Computed values

Q: What does r2SCAN give for ScIrZn2 (Pmmn)?
A: The C$_{abs}$/V of a small sphere in water (400–700 nm) is 10 μm²/μm³ and the C$_{abs}$/V of a small sphere in water (700–1350 nm) is 8.2 μm²/μm³.